Computed values

With r²SCAN, we obtain for NbTcP [Pnma] a mean Bader atomic volume of niobium of 13.4 Å³, a mean Bader atomic volume of technetium of 15.0 Å³ and a mean Bader atomic volume of phosphorus of 15.0 Å³.
With LAK, we obtain for tetragonal SrC2 [I4/mmm] a formation energy per atom of -0.12 eV atom⁻¹. When it is measured, the formation enthalpy is -84.5 kJ/mol (tetragonal, 298 K).
With r²SCAN with HSE06 band edges, we obtain for a missing sodium atom (VNa) in Na8GeAs4 [Fd-3m] (16c position, (x, y, z) = (0, 0, 0), growth chemical potentials minimizing the defect's E_form) (remark: further charges may be stable) an energy of defect formation with the Fermi level at the gap centre of 0.86 eV.
Calculations on LiPH2Se2 [C2/m] with r²SCAN+rVV10 yield a bulk interlayer spacing of 6.16 Å and a distance of closest approach between atoms of different layers of 2.46 Å.
With SevenNet-l3i5 (machine-learned potential), we obtain for Fe5MnSi2 [P-4m2] a wavenumber of the lowest-lying optical phonon at the Brillouin zone centre (negative if imaginary) of 115.8 1/cm.
Calculations on the (100) facet of ordered Hg0.25Cd0.75Te [P-43m] (terminated by Hg (out of HgCd), with 2 Te beneath, from the bulk band edges) with r²SCAN+rVV10 yield a surface EA of 4.52 eV.
With r²SCAN+rVV10, we obtain for tetragonal NiF2(110) with an orthorhombic Pt2Ge3(100) overlayer a shortest distance across the interface of 2.10 Å and an interface dipole barrier of -1.13 eV.
With HSE06 with spin–orbit coupling, we obtain for holes in AgVOF4 [P21/c] (remark: The holes are so heavy that they may hop rather than move in bands, which the calculation assumes) a Seebeck coefficient at 300 K and a carrier concentration of 1e+18 cm⁻³ of 740 μV/K, a Seebeck coefficient at 300 K and a carrier concentration of 1e+19 cm⁻³ of 541 μV/K, a Seebeck coefficient at 300 K and a carrier concentration of 1e+20 cm⁻³ of 343 μV/K and a Seebeck coefficient at 300 K and a carrier concentration of 1e+21 cm⁻³ of 143 μV/K.